compound & space group & theory & unit cell volume (hexagonal axes, Z = 3) [Å³] \\
\hline
NaDyS$_{2}$ & R$\bar{3}$m, #166 & DFT-r2SCAN & 271.1 \\